Calculations on RhLiTlKF6 (F-43m, cubic) with SevenNet-0 (machine-learned potential) yield a unit cell volume of 568.9 Å³ and a number of atoms in the cell of 40.
With r2SCAN, at 300 K with vibrations, we obtain for YAG (Y3Al5O12) (Ia-3d) a unit cell volume (160 atoms) of 1752 Å³.
With r2SCAN+rVV10, we obtain for Ba2SiSe2S2 (P21/m, monoclinic) a volume of the conventional unit cell (Z = 2) of 396.6 Å³ and a volume per atom of 28.33 Å³.
Calculations on BiNiIO6 (P-31c) with r2SCAN+U yield a volume of the unit cell of 232.4 Å³ and a number of atoms in the cell of 18.